{"formula": "Ta5Ti3", "sg": "Im-3m", "xc": "HSE06", "cell volume [Å³]": 281.9, "number of formula units Z": 2, "volume per atom [Å³]": 17.62}